DFT results

compound, symmetry, theory, net moment per formula unit [μB]
K2CrSnF6, C2/m, r2SCAN+U, 0.00